Formula; Space group; Functional; Molar heat capacity at constant volume at 50 K [J/(mol K)]; Molar heat capacity at constant volume at 100 K [J/(mol K)]; Molar heat capacity at constant volume at 200 K [J/(mol K)]; Molar heat capacity at constant volume at 298 K [J/(mol K)]; Molar heat capacity at constant volume at 600 K [J/(mol K)]; Molar heat capacity at constant volume at 1000 K [J/(mol K)]; measured
tetragonal Ti3Ni4Bi4; No. 121; r2SCAN; 77; 169; 239; 257; 270; 273; -
rock-salt niobium monocarbide (NbC); -; r2SCAN; 4.6; 15.4; 28.8; 37.0; 46.0; 48.4; heat capacity 8.92 cal/(mol K) (298 K)
hexagonal potassium lithium sulfate (KLiSO4); No. 173; r2SCAN; 33.6; 62.3; 95.9; 118.3; 151.9; 165.2; -
orthorhombic dichromium pentoxide (Cr2O5); No. 59; r²SCAN+U+rVV10; 18.2; 47.6; 93.8; 120.4; 154.7; 166.6; -
RbAgTe; P63/mmc; r²SCAN+rVV10; 47.7; 65.4; 72.3; 73.5; 74.4; 74.7; -
cubic AgSc5Te8; No. 216; r²SCAN+rVV10; 154; 258; 321; 336; 346; 349; -
orthorhombic KNOF2; No. 62; r2SCAN; 33.5; 66.5; 94.5; 105.0; 114.5; 119.5; -
monoclinic MgAl2TeO6; No. 15; r2SCAN; 17; 60; 132; 175; 225; 240; -
hexagonal HoPdZn; No. 189; r2SCAN; 36.3; 60.3; 70.8; 72.9; 74.4; 74.7; -
tetragonal SrZnCl4; No. 88; r²SCAN+rVV10; 54.0; 100.2; 132.6; 141.6; 147.6; 148.8; -
orthorhombic cobalt chromate (CoCrO4); No. 63; r²SCAN+U; 14.4; 45.6; 87.0; 108.6; 135.0; 144.0; -
rhombohedral Mn2GaCr3Se8; No. 166; r2SCAN; 94; 218; 305; 328; 344; 347; -
LaAgTe2; P21/c; r²SCAN+rVV10; 56.0; 84.4; 95.6; 97.6; 99.2; 99.6; -
Hf3Pd4Bi2Sb2; I-42m; r2SCAN; 108; 205; 253; 265; 272; 274; -
orthorhombic Cs2MnTiSe4; No. 70; r²SCAN+rVV10; 102.4; 147.2; 180.0; 189.6; 196.8; 198.4; -
rhombohedral Bi3ScS6; No. 148; r²SCAN+rVV10; 85; 159; 217; 233; 245; 248; -